First-principles data

r2SCAN+U gives MnZnPr2O6 (C2/m, no. 12) (remark: 4f levels left out) a calculated direct band gap of 2.50 eV.
r2SCAN shifted to the HSE06 gap gives Mg2InPN4 (Pmn21) an absorption threshold for vertical transitions at α = 1 μm⁻¹ of 4.01 eV, a calculated blueshift of the absorption onset from the bandgap of 0.80 eV, an absorption threshold for vertical transitions at α = 10 μm⁻¹ of 4.70 eV, an α_direct at λ = 589 nm of 0.00 per μm and a theoretical maximum power conversion efficiency of a 0.5 μm thick solar cell from direct absorption of 0.1 %.
r2SCAN with HSE06 band edges gives C on O's site in BaAu2O4 (I41/a) (remark: further charges may be stable) a zero-phonon line for hole capture in charge state -1 of 2.22 eV, a structural relaxation energy after a defect of charge -1 captures a hole of 0.38 eV, an avg. phonon energy (h⁺ capture at q = -1) of 40 meV, a lower limit on the Huang–Rhys factor for hole capture by a center of charge -1 of 9.6, a classical barrier ΔEb for non-radiative hole capture in the -1 charge state of 2.22 eV and an emission maximum assuming radiative hole capture by a center of charge -1 of 1.84 eV.
r2SCAN+rVV10 predicts that RuRhBiO6 (Pc, no. 7) (remark: the magnetic order is undecided) has a total magnetic moment per atom of 0.08 Bohr magnetons per atom.
r2SCAN+U predicts that MnFeF5·2H2O (Imma, no. 74) has an electric field gradient (EFG) Vzz at manganese nuclei of -2.38 ×10²¹ V/m², an EFG asymmetry parameter η at the Mn site of 0.73, an unsigned quadrupole coupling constant (QCC) of Mn of 19.0 MHz, a highest nuclear quadrupole resonance frequency of manganese of 5.25 MHz, an electric field gradient (EFG) Vzz at iron nuclei of 3.04 ×10²¹ V/m² and an EFG asymmetry parameter η at the Fe site of 0.17.
DFT-PBEsol predicts that SnCa2Se2S (Imm2, no. 44) has a S-wave velocity of the polycrystalline material of 2.704 km s⁻¹ and a Debye characteristic temperature from elastic data of 306.2 K.
PBEsol+DMFT at 600 K with a fixed double counting predicts that Ru4Mn2BaO11 (C2/c, no. 15) (double counting: fixed, bands: pbesol, kelvin: 600) has a magnetic-ion PDOS normalized to the total DOS at the poorer DMFT gap edge (0 when the gap is absent or determined by a wide band) of 0.00 %.
r2SCAN with HSE06 band edges predicts that a S-on-Zn antisite in zinc sulphide (P3m1, no. 156) (1b site (1/3, 2/3, 0.13)) has a zero-phonon line for hole capture in charge state -1 of 1.97 eV, a structural relaxation energy after a defect of charge -1 captures a hole of 0.87 eV, an avg. phonon energy (h⁺ capture at q = -1) of 23 meV, a lower limit on the Huang–Rhys factor for hole capture by a center of charge -1 of 37.9, a classical barrier ΔEb for non-radiative hole capture in the -1 charge state of 0.34 eV and an emission maximum assuming radiative hole capture by a center of charge -1 of 1.09 eV.
r2SCAN+rVV10 predicts that BiNaKRb (P6_3mc, no. 186) has an energy above the hull (EAH) of 6 meV per atom, a cohesive energy of the solid of 1.87 eV per atom, a calculated density of 3.64 g/cc and a formation energy per atom including spin-orbit coupling of -0.504 eV per atom.
r2SCAN+rVV10 predicts that ZnCd2Se3 (Imm2, no. 44) has a phonon cutoff frequency of 233 cm^-1, a highest LO phonon frequency at Γ of 233 cm^-1, a mean vibrational frequency of 134 cm^-1, a θD (from mean phonon frequency) of 257 K, a max. phononic bandgap width of 8 cm^-1 and a vibrational zero-point energy of 24.9 meV per atom.
DFT (r2SCAN) predicts that RuLaNAs (P4/nmm, no. 129) has a DOS within ~0.2 eV of EF of 0.362 states/eV per atom.
DFT (r2SCAN) predicts that Ag3Cu2Pd7 (Fmmm, no. 69) has a Bader partial charge averaged over Pd sites of -0.13 e, a Bader partial charge averaged over Cu sites of 0.29 e and a Bader partial charge averaged over Ag sites of 0.11 e.
r2SCAN+rVV10 with HSE06 band edges gives F-43m AgI(100) on P63/mmc BaAgP(10-10) a valence band step from BaAgP to AgI of -1.71 eV and a conduction band step from BaAgP to AgI of -0.167 eV.
DFT (LDA) predicts that AgZn2Nb (P4/mmm, no. 123) has a volume of 14.9 Å^3/atom.
DFT (r2SCAN) gives a dilute Cu solute in Cr5B6 (Cmmm) a Cu solution enthalpy of 0.98 eV, an enthalpy of dissolution per Cu atom at saturation of 0.98 eV, a Cu impurity relaxation volume Ω_rel of 1.5 Å^3 and a solution enthalpy difference (at saturation minus from the element) of 0.00 eV.
DFT (r2SCAN) predicts that LuFrSe2 (R-3m, no. 166) ((10-10) plane strained biaxially by +0.8%) has a minimum optical phonon frequency ω_min at the Γ point (imaginary modes negative) of 41.89 cm^-1, an average high-frequency dielectric constant of 5.266 and a static refractive index n(0) averaged over directions of 2.295.
r2SCAN+rVV10 gives Y6SnAs2Se3 (C2/m) a volume of 25.1 Å^3/atom.
DFT (r2SCAN) predicts that Sc4RuIn (C2/c) has a scandium 3d density of states at the Fermi energy per eV per scandium atom of 1.03, a ruthenium 4d density of states at the Fermi energy per eV per ruthenium atom of 0.24, an indium 5s density of states at the Fermi energy per eV per indium atom of 0.024 and an indium 5p density of states at the Fermi energy per eV per indium atom of 0.51.
r2SCAN+U predicts that WHfScO6 (P4_2nm, no. 102) has a B/G ratio of 2.20, a vl of 6.77 km s⁻¹, a transverse acoustic velocity of 3.60 km s⁻¹, an average acoustic velocity of 4.02 km s⁻¹, a Debye characteristic temperature of 523 K and a minimum phonon thermal conductivity of 1.5 W/mK.
HSE06 with spin–orbit coupling predicts that the InP/InAs0.5625P0.4375 heterojunction, (001) orientation, at the in-plane lattice constant of InP has a conduction band step from InP to InAs0.5625P0.4375 of -0.261 eV, a valence band step from InAs0.5625P0.4375 to InP of -0.357 eV, a calculated band gap of InP of 1.384 eV and a calculated band gap of InAs0.5625P0.4375 of 0.767 eV.
r2SCAN+rVV10 gives BiSb3Te6 (P2_1/m, no. 11) an energy above the hull (EAH) of 38 meV per atom, a cohesive energy of the solid of 2.72 eV per atom, a calculated density of 6.41 g/cc and a formation energy per atom including spin-orbit coupling of -0.104 eV per atom.
DFT (r2SCAN) gives Ti3W2C5 (R-3m, no. 166) a heat of formation of -0.59 eV per atom.
r2SCAN+rVV10 gives USr2P3 (C2/m, no. 12) an average Bader volume of Sr of 19.4 Å^3, an average Bader volume of U of 20.5 Å^3 and an average Bader volume of P of 33.1 Å^3.
DFT (r2SCAN) predicts that Ga2ZnSc (P4/mmm, no. 123) has a (ρλ)_max (worst transport axis) of 13.9 ×10⁻¹⁶ Ω m².